* MgNi4Si3Y2 (space group #115), (110)-plane biaxial strain: +1%: r2SCAN meta-GGA strain normal to the (110) plane -0.947 %